First-principles data

As2Se2S in R-3m, holes | HSE06 with spin–orbit coupling | maximum power factor divided by relaxation time at 300 K 25 ×10¹⁰ W/(m K² s) | maximum power factor divided by relaxation time at 600 K 62 ×10¹⁰ W/(m K² s) | maximum power factor divided by relaxation time at 900 K 93 ×10¹⁰ W/(m K² s)
TiWCo5RhAl4 in #47 | DFT-r2SCAN | average DOS within approximately ±0.4 eV of the Fermi level 0.370 states/eV per atom | near-E_F spin polarization 47.31 % | maximum local spin moment 1.100 μ_B
NaAl(SO4)2 in #12 | DFT-r2SCAN | main component V_zz of the EFG tensor at Na -0.87 ×10²¹ V/m² | asymmetry parameter η of the Na EFG tensor 0.67 | absolute value of eQV_zz/h at the sodium nucleus 2.18 MHz | highest zero-field quadrupole resonance frequency of the Na nuclei 1.17 MHz | main component V_zz of the EFG tensor at Al -0.77 ×10²¹ V/m² | asymmetry parameter η of the Al EFG tensor 0.76
BaSrCa2Ni in #123 | DFT-r2SCAN | absorptive part ε_2 of the interband dielectric function averaged from 800 to 2500 nm 28
Li2Cu in #69, spin-orbit: if heavy | DFT-r2SCAN | logarithmic moment ω_log of the Eliashberg spectral function at the r2SCAN level, after any spin-orbit correction 17.9 meV | product λ⟨ω²⟩ of EPC constant and mean square phonon frequency in r2SCAN, with any SOC correction 201 meV²
AgAsTeO6 in #163 | DFT-r2SCAN | average Bader volume per Ag atom 19.0 Å³ | average Bader volume per As atom 6.1 Å³ | average Bader volume per Te atom 8.9 Å³ | average Bader volume per O atom 13.7 Å³
PdLiIn2 in #225 | DFT-r2SCAN | electrical resistivity at 300 K 9.7 μΩ cm
Bi2TeO6 in #64, calcium substitutional on bismuth (CaBi) | the study of a defect (r²SCAN, against HSE06's band edges) | defect formation enthalpy at mid-gap E_F under the growth conditions most favourable to the defect 1.08 eV
Pd5PtAg4 in #123 | DFT-r2SCAN | maximum ρλ over the transport axes 17.3 ×10⁻¹⁶ Ω m² | spin polarization of the current 24 %
film of PdCoO2(01-12) on AlP(110) | r²SCAN+rVV10 with HSE06 band edges (remark: this method failed a lab check: a barrier's change between two metals on one substrate) | φ_Bn 1.03 eV | φ_Bp 1.24 eV
CuMnHfSe4 in #74 | DFT-r2SCAN | vibrational free energy F_vib at T = 50 K 25 meV per atom | vibrational free energy F_vib at T = 100 K 19 meV per atom | vibrational free energy F_vib at T = 200 K -4 meV per atom | vibrational free energy F_vib at T = 298 K -39 meV per atom | vibrational free energy F_vib at T = 600 K -190 meV per atom | vibrational free energy F_vib at T = 1000 K -449 meV per atom
Ti4AgAu in #123 | DFT-r2SCAN | formation energy -0.20 eV per atom
Tl2Te3 (100) surface in #15, top layer a half-occupied layer of Te, then Tl, from the bulk band edges | r²SCAN+rVV10 | CBM depth below vacuum 3.95 eV
MnAl (211) surface in #51 | DFT-r2SCAN | work function φ 4.53 eV
Y2Rh2Zn in #71 | DFT-r2SCAN | main component V_zz of the EFG tensor at Y -5.12 ×10²¹ V/m² | asymmetry parameter η of the Y EFG tensor 0.56 | main component V_zz of the EFG tensor at Rh -13.1 ×10²¹ V/m² | asymmetry parameter η of the Rh EFG tensor 0.94 | main component V_zz of the EFG tensor at Zn 9.33 ×10²¹ V/m² | asymmetry parameter η of the Zn EFG tensor 0.40
V5Ru6Pd in #71 | DFT-r2SCAN | spontaneous magnetization 0.11 T | spin polarisation at the Fermi level 57 %